HSE06 + SOC gives negative charge carriers (e⁻) in monoclinic ordered SiTe0.5Se1.5 (Cm, No. 8) a thermopower at 900 K for a doping level of 1e+18 cm⁻³ of -590 μV/K, a thermopower at 900 K for a doping level of 1e+19 cm⁻³ of -393 μV/K, a thermopower at 900 K for a doping level of 1e+20 cm⁻³ of -208 μV/K and a thermopower at 900 K for a doping level of 1e+21 cm⁻³ of -88 μV/K.